At the hybrid DFT (HSE06) level, a silicon-on-nitrogen antisite adjacent to substitutional magnesium on the silicon site in β-Si3N4 (P6_3/m) shows a binding energy (positive if they attract) (Mg_Si(0) + Si_N(+2) + h⁺ → Mg_Si–Si_N(+3)) of 9.04 eV, a binding energy (positive if they attract) (Mg_Si(0) + Si_N(+1) → Mg_Si–Si_N(+1)) of 5.30 eV, a binding energy (positive if they attract) (Mg_Si(-1) + Si_N(+1) → Mg_Si–Si_N(0)) of 2.81 eV, a binding energy (positive if they attract) (Mg_Si(-2) + Si_N(+1) → Mg_Si–Si_N(-1)) of 0.59 eV, a binding energy (positive if they attract) (Mg_Si(-2) + Si_N(0) → Mg_Si–Si_N(-2)) of 0.31 eV and a binding energy (positive if they attract) (Mg_Si(-2) + Si_N(-1) → Mg_Si–Si_N(-3)) of -1.15 eV. According to r2SCAN+rVV10, K2 Pu1 Te4 Ti1 (P2/m) has an energy above hull of 29 meV/atom, a cohesive energy of 3.78 eV/atom, a density of 5.45 g/cm³ and a formation energy with spin-orbit coupling of -1.206 eV/atom. According to r2SCAN+rVV10, the (101) surface of Al2 Zn1 Zr1 (P4/mmm) has a work function of 4.07 eV. According to MACE-MPA-0+D3(BJ) (machine-learned potential), H1 S2 Sb1 (C2/m) (remark: without LO-TO splitting) has a highest zone-center phonon of 2429 cm-1.